* GaAuTi (F-43m): r2SCANh net moment 0.00 μB per atom
* Ni3La3Sb4 (I-43d): a learned potential, quasi-harmonic to first order, on a structure that the potential relaxed and DFT didn't mean linear thermal expansion at 300 K by a learned potential 12.7 10⁻⁶/K, mean linear thermal expansion from 300 to 1000 K by a learned potential 12.9 10⁻⁶/K, mean Grüneisen parameter at 300 K by a learned potential 1.78, thermal pressure coefficient at 300 K by a learned potential 3.13 MPa/K, thermal expansion along a at 300 K by a learned potential 12.7 10⁻⁶/K, thermal expansion along b at 300 K by a learned potential 12.7 10⁻⁶/K
* ordered Si0.5Ge0.5 (P3m1), +0.75% (0001) biaxial strain: WC computed smallest direct gap 0.801 eV
* InCd2Y (P4/mmm): r2SCAN, harmonic lowest optical phonon at Γ (negative if imaginary) by r2SCAN 80 cm⁻¹, highest phonon at Γ without the LO shift by r2SCAN 164 cm⁻¹, lowest phonon among the waves that double the cell (negative if imaginary) by r2SCAN 29 cm⁻¹, most imaginary phonon (negative, or 0 if there is none) by r2SCAN 0 cm⁻¹, top of the phonon spectrum by r2SCAN 165 cm⁻¹, mean phonon frequency by r2SCAN 96 cm⁻¹
* HgGeTeO6 (P312): r2SCAN density 7.40 g/cm³, energy above competing phases -18 meV/atom, cohesive energy 3.80 eV/atom
* NaVO2 (P3m1): r2SCAN density 4.24 g/cm³, energy above competing phases 22 meV/atom, cohesive energy 5.24 eV/atom
* SbGaSe2Te (R3m), sheet, 1 monolayer: PBE+D3(BJ) cleavage energy 0.48 J/m²
* galena (PbS) (Fm-3m): PBEsol shear modulus (Hill average) 33.17 GPa, Young's modulus (Hill average) 84.10 GPa, elastic constant C11 149.0 GPa, elastic constant C12 15.95 GPa, elastic constant C44 19.98 GPa [experimental value: shear modulus 33 GPa (cubic, 293 K, polycrystal average from single-crystal data), Young's modulus 68.95 GPa (polycrystal, resonant ultrasound spectroscopy), C11 126.1 GPa (rock salt, 300 K), C12 29.8 GPa (galena, single crystal, 298 K), C44 24.8 GPa (galena, single crystal, 298 K)]
* C15 LaRu2 (Fd-3m): PBEsol lowest optical phonon at the zone centre (negative if imaginary) -50.30 cm⁻¹
* MoTa3B8 (Fmmm): r2SCAN energy of formation -0.59 eV per atom
* HgCuRbF6 (Imma): r2SCAN net moment 0.00 μB per atom
* WTaSi4 (P4/mmm): PBEsol volume 13.8 Å³ per atom
* CoCrAs (P4/nmm): PBE energy of formation -0.15 eV per atom
* Re3Mo5 (Im-3m): anisotropic Eliashberg theory in PBEsol superconducting temperature by anisotropic Eliashberg theory 15.7 K
* MnBe2N2 (I4/mmm): r2SCAN+rVV10 energy of formation -0.82 eV per atom
* SnAgSc (F-43m): PET-MAD-S 1.6 (machine-learned potential) energy of formation -0.47 eV per atom